Q: What does DFT (PBEsol) give for Ni2MnGa in Fm-3m, cubic?
A: The volume of the conventional unit cell (16 atoms) is 186.2 Å³ and the volume per atom is 11.64 Å³.

Task: estimate the PET-OMAD-S+D3(BJ) (machine-learned potential) result for HfTi3O8 in Pmmm.
Answer: unit cell volume 128.4 Å³, number of formula units Z 1 and volume per atom 10.70 Å³

Task: estimate the HSEsol result for Cu2SiH2S4 in Fmm2, orthorhombic.
Answer: unit cell volume (Z = 4) 575.6 Å³ and volume per atom 15.99 Å³

Q: What does r2SCAN+D3(BJ)-ATM give for AgBi2SbTe4 in I4/mmm, tetragonal?
A: The unit cell volume is 492.8 Å³ and the number of formula units Z is 2.

Task: estimate the vdW-DF3-opt2 result for SnGeS4 in P2/m, monoclinic.
Answer: cell volume V (6 atoms) 127.4 Å³

Q: What does DFT (PBE) give for RbNbN2 in R-3m, rhombohedral?
A: The volume of the unit cell (hexagonal axes) is 177.4 Å³, the number of formula units Z is 3 and the volume per atom is 14.78 Å³.

Q: What does SevenNet-0 (machine-learned potential) give for MgSnSe2 in P4/mmm, tetragonal?
A: The unit cell volume (4 atoms) is 100.1 Å³.

Task: estimate the SOGGA result for In7GaN5As3 in P3m1.
Answer: unit-cell volume 301.5 Å³ and number of atoms in the cell 16

Q: What does r2SCAN meta-GGA give for YbLuGa4 in Imm2, orthorhombic?
A: The unit cell volume (12 atoms) is 233.5 Å³ and the volume per atom is 19.46 Å³.

Task: estimate the MACE-MPA-0 (machine-learned potential) result for Ta2GaAl in Cmmm.
Answer: unit-cell volume (8 atoms) 133.2 Å³ and volume per atom 16.65 Å³

Task: estimate the r2SCAN meta-GGA result for Na3Al3(PO4)4 in P-1, triclinic.
Answer: volume of the conventional unit cell (78 atoms) 846.3 Å³

Q: What does AM05 give for tetragonal WSi2 in I4/mmm, tetragonal?
A: The conventional cell volume is 79.90 Å³ and the number of formula units Z is 2.

Q: What does r2SCAN meta-GGA give for Sc3Rh4Hg2H in I4/mmm, tetragonal?
A: The unit-cell volume (20 atoms) is 319.2 Å³.

Q: What does r2SCAN meta-GGA give for LuPtAl in Pnma, orthorhombic?
A: The unit-cell volume is 224.4 Å³, the number of formula units Z is 4 and the volume per atom is 18.70 Å³.

Task: estimate the optB86b-vdW result for alpha-alane (AlH3).
Answer: unit-cell volume (hexagonal axes) 199.9 Å³, number of atoms in the cell 24 and volume per atom 8.330 Å³

Task: estimate the r2SCAN+rVV10 result for KLa3SnTe3 in P21/m, monoclinic.
Answer: volume of the unit cell (16 atoms) 587.5 Å³

Task: estimate the r2SCAN meta-GGA result for ZrNb7In20 in Pmm2, orthorhombic.
Answer: conventional cell volume (28 atoms) 612.9 Å³ and volume per atom 21.89 Å³

Q: What does r2SCAN meta-GGA give for Mn6Ga2C in Fm-3m, cubic?
A: The unit cell volume is 469.8 Å³ and the number of formula units Z is 4.

Task: estimate the PET-MAD-S 1.6 (machine-learned potential) result for Sn2Si3Ge5 in I-4m2, tetragonal.
Answer: cell volume V 482.8 Å³ and number of formula units Z 2

Task: estimate the HSE06 hybrid DFT result for CuInSn in R-3m, rhombohedral.
Answer: unit cell volume (hexagonal axes) 391.4 Å³ and number of formula units Z 6

Q: What does rMS-RPBEl give for Ba2BiPO6 in Fm-3m, cubic?
A: The volume of the conventional unit cell is 555.9 Å³, the number of atoms in the cell is 40 and the volume per atom is 13.90 Å³.

Q: What does HSE06 hybrid DFT give for YPo in Fm-3m, cubic?
A: The unit cell volume is 250.4 Å³ and the number of formula units Z is 4.

Task: estimate the r2SCAN meta-GGA result for La2Ce3P4Te in R-3m, rhombohedral.
Answer: unit cell volume (hexagonal axes) 843.6 Å³ and number of atoms in the cell 30

Task: estimate the MACE-MPA-0 (machine-learned potential) result for Pb2CuO4 in I4/mmm, tetragonal.
Answer: unit-cell volume (Z = 2) 196.1 Å³

Q: What does r2SCAN+rVV10 give for Rb2MnSc2Te6 in C2/m, monoclinic?
A: The unit cell volume is 758.8 Å³ and the number of formula units Z is 2.

Q: What does r2SCAN+rVV10 give for CsTl2Br3 in P-3m1, trigonal?
A: The unit cell volume is 202.2 Å³ and the number of formula units Z is 1.

Task: estimate the r2SCAN+U result for Ni2Mn3O8 in P63mc, hexagonal.
Answer: unit cell volume 263.1 Å³ and number of atoms in the cell 26

Task: estimate the CHGNet 0.3.0 (machine-learned potential) result for Si2CGe in R3m.
Answer: cell volume V (hexagonal axes) 175.1 Å³ and number of formula units Z 3

Task: estimate the r2SCAN meta-GGA result for Ag2Al2Te3S in C2, monoclinic.
Answer: unit cell volume 448.6 Å³, number of formula units Z 2 and volume per atom 28.04 Å³

Task: estimate the optB88-vdW result for HfTiGe2 in R-3m.
Answer: unit cell volume (hexagonal axes) 226.4 Å³ and number of formula units Z 3

Q: What does r2SCAN meta-GGA give for TiV4W8Hg2 in P21/m, monoclinic?
A: The unit cell volume is 970.8 Å³, the number of atoms in the cell is 60 and the volume per atom is 16.18 Å³.

Q: What does DFT (PBEsol) give for Ba2LiAuAs2 in P-6m2, hexagonal?
A: The conventional cell volume is 158.1 Å³ and the number of formula units Z is 1.